film of WN (0001) (P6̄m2) on In₆S₇ (001) (P2₁/m) | r²SCAN+rVV10 (remark: this method failed a lab check: work of separation) | interfacial work of separation: 2.17 J m-2
film of PdS (110) (P4₂/m) on InBr (110) (Cmcm) | r²SCAN+rVV10 | interfacial work of separation: 0.89 J m-2 | shortest interatomic distance across the interface: 2.56 Å | interface dipole: 1.30 eV
film of Li₂PdO₂ (001) (Immm) on PbZrO₃ (011) (Pbam) | r²SCAN+rVV10 | interfacial work of separation: 1.06 J m-2 | shortest interatomic distance across the interface: 1.87 Å | interface dipole: -1.09 eV
film of KBiS₂ (101̄4) (R3̄m) on InP (100) (F4̄3m), coincidence cell 2 | r²SCAN+rVV10 | interfacial work of separation: 0.713 J m-2 | shortest interatomic distance across the interface: 2.73 Å | interface dipole: -1.37 eV
film of Ta₂Se (001) (P4/nmm) on TaN (100) (Fm3̄m), coincidence cell 2 | r²SCAN+rVV10 | interfacial work of separation: 0.848 J m-2 | shortest interatomic distance across the interface: 2.86 Å | work function of the film minus that of the substrate: 0.535 eV
film of KF (100) (Fm3̄m) on Rb₂S₃ (010) (Cmc2₁) | r²SCAN+rVV10 | interfacial work of separation: 0.305 J m-2 | shortest interatomic distance across the interface: 2.79 Å | interface dipole: -0.238 eV
film of Lu₂WO₆ (001) (P2/c) on Si (110) (Fd3̄m) | r²SCAN+rVV10 | interfacial work of separation: 2.08 J m-2 | shortest interatomic distance across the interface: 1.69 Å | interface dipole: -1.47 eV
film of La₂O₃ (011̄1) (P3̄m1) on CaZnF₄ (001) (I4₁/a) | r²SCAN+rVV10 | interfacial work of separation: 1.20 J m-2 | shortest interatomic distance across the interface: 1.86 Å | interface dipole: -0.941 eV